Calculated properties

Ge$_3$N$_2$O$_3$ (#63)
functional: PBE
remark: doubtful: it includes the strain energy of another functional's geometry
ΔE$_f$: -0.70 eV per atom

Ca$_3$S$_2$Br$_2$ (#166)
functional: r2SCAN+rVV10
ΔE$_f$: -2.40 eV per atom

Zr$_2$CCl$_2$ (#164)
functional: r2SCAN+rVV10
ΔE$_f$: -1.79 eV per atom

K$_4$Li$_3$Be$_3$(BF$_4$)F$_{12}$ (#218)
functional: PBEsol
ΔE$_f$: -3.08 eV per atom

ScTiN2 (R-3m)
functional: r2SCAN
ΔE$_f$: -2.06 eV per atom

magnesium thioaluminate (MgAl$_2$S$_4$) (#62)
functional: HSEsol
ΔE$_f$: -1.38 eV per atom

NaBeAs2 (P4/nmm)
functional: r2SCAN+rVV10
ΔE$_f$: -0.32 eV per atom

In$_3$I$_2$Cl (#63)
functional: r2SCAN+rVV10
ΔE$_f$: -0.67 eV per atom

PbP$_2$O$_6$ (#2)
functional: r2SCAN+rVV10
ΔE$_f$: -2.18 eV per atom

BaMg$_4$ (#139)
functional: RPBE
ΔE$_f$: 0.01 eV per atom

KVWCl$_6$ (#1)
functional: HSE06
ΔE$_f$: -1.48 eV per atom

La$_2$TeI$_2$ (#164)
functional: r2SCAN+rVV10
ΔE$_f$: -1.73 eV per atom

Y2AlSnSi2 (C2/m)
functional: PBE
remark: doubtful: it includes the strain energy of another functional's geometry
ΔE$_f$: -0.53 eV per atom

Zr2CSb2 (P-3m1)
functional: r2SCAN+rVV10
ΔE$_f$: -0.69 eV per atom

VMoCo$_2$ (#225)
functional: PBE
ΔE$_f$: 0.08 eV per atom

ordered Hf$_{0.5}$Ti$_{0.5}$Si$_2$ (#22)
functional: optB88-vdW
ΔE$_f$: -0.41 eV per atom

AlBS$_3$ (#162)
functional: r2SCAN+D4
ΔE$_f$: -0.79 eV per atom

LiLuAl$_2$ (#216)
functional: r2SCAN
ΔE$_f$: -0.17 eV per atom

Pd3Al2 (I4/mmm)
functional: vdW-DF-cx
ΔE$_f$: -0.84 eV per atom

ordered Sn$_{0.5}$Si$_{0.5}$O$_2$ (#65)
functional: SevenNet-l3i5 (machine-learned potential)
ΔE$_f$: -2.00 eV per atom

bismuth chloride (BiCl$_3$) (#62)
functional: r2SCAN+rVV10
ΔE$_f$: -1.22 eV per atom
experiment: BiCl3 (phase not stated): formation enthalpy -379.1 kJ/mol (298 K)

CaCu$_2$O$_4$ (#141)
functional: r2SCAN
ΔE$_f$: -1.44 eV per atom

NaPbVO$_4$ (#2)
functional: r2SCAN
ΔE$_f$: -2.19 eV per atom

Nb$_6$IrAu (#200), 1 + 1 superlattice
functional: PET-MAD-S 1.6 (machine-learned potential)
ΔE$_f$: -0.28 eV per atom